{"formula": "C10H10Cl6CoN2", "sg": "P-1", "xc": "r2SCAN+rVV10", "electron density of states mass [m_e]": 9.5, "effective density of conduction states at 300 K [per cm³]": 7.3e+20, "distance to the next conduction band of its spin [eV]": 0.07, "distance to the conduction bottom of the other spin [eV]": 0.02, "hole density of states mass [m_e]": 16, "effective density of valence states at 300 K [per cm³]": 1.6e+21}